RbNa2Bi [#225] by LDA → conventional cell volume (16 atoms) 477.1 Å³, volume per atom 29.82 Å³